DFT results

[r2SCAN+U] K3CeCr2O8 (Cm, No. 8): volume of the conventional unit cell (Z = 2) = 460.6 Å³, volume per atom = 16.45 Å³